Calculated properties

* YAsTe in Pnma: r²SCAN+rVV10 barycentre of the filled part of the Te 5s band referenced to the valence band edge Ev -11.25 eV, n(Te 5p) per atom summed over filled states 4.5, barycentre of the filled part of the Te 5p band referenced to the valence band edge Ev -2.79 eV
* Cs3Ca2NpS6 in C2/m: r²SCAN+rVV10 barycentre of the filled part of the S 3p band referenced to the valence band edge Ev -1.61 eV
* LiCuPa2Se6 in P1: r²SCAN+rVV10 barycentre of the filled part of the Se 4p band referenced to the valence band edge Ev -1.99 eV
* LaCuSnSe3 in Cmcm: r²SCAN+rVV10 barycentre of the filled part of the Sn 5s band referenced to the valence band edge Ev -5.84 eV, n(Sn 5p) per atom summed over filled states 1.6, n(Se 4p) per atom summed over filled states 4.6, barycentre of the filled part of the Se 4p band referenced to the valence band edge Ev -2.68 eV
* RaLaCuS3 in Cmcm: r²SCAN+rVV10 barycentre of the filled part of the S 3p band referenced to the valence band edge Ev -2.38 eV
* Cs2SnS2 in P2_1/c: r²SCAN+rVV10 barycentre of the filled part of the S 3p band referenced to the valence band edge Ev -1.93 eV
* Ag6TaVS8 in P-4m2: r²SCAN+rVV10 barycentre of the filled part of the S 3p band referenced to the valence band edge Ev -3.32 eV
* Ag2Al2TeSe3 in C2: r²SCAN+rVV10 barycentre of the filled part of the Te 5p band referenced to the valence band edge Ev -2.28 eV, n(Se 4p) per atom summed over filled states 4.7, barycentre of the filled part of the Se 4p band referenced to the valence band edge Ev -2.96 eV
* K3GaTe3 in P2_1/c: r²SCAN+rVV10 barycentre of the filled part of the Te 5s band referenced to the valence band edge Ev -9.88 eV, n(Te 5p) per atom summed over filled states 4.8, barycentre of the filled part of the Te 5p band referenced to the valence band edge Ev -1.15 eV
* KCdScCl6 in P-31c: r²SCAN+rVV10 barycentre of the filled part of the Cl 3p band referenced to the valence band edge Ev -1.22 eV
* CdGeAsP in I2_12_12_1: r²SCAN barycentre of the filled part of the As 4s band referenced to the valence band edge Ev -10.80 eV, n(As 4p) per atom summed over filled states 3.9, barycentre of the filled part of the As 4p band referenced to the valence band edge Ev -2.67 eV, n(P 3p) per atom summed over filled states 4.0, barycentre of the filled part of the P 3p band referenced to the valence band edge Ev -2.95 eV
* SrYAgTe3 in P21/m: r²SCAN+rVV10 barycentre of the filled part of the Te 5p band referenced to the valence band edge Ev -2.28 eV